Crystal  Symmetry  Functional  Result
Co2AlSi2  P-3m1  GGA-PBEsol  unit-cell volume 60.19 Å³; number of formula units Z 1
Ta3Mo2  I4/mmm  GGA-PBEsol  unit-cell volume (10 atoms) 165.7 Å³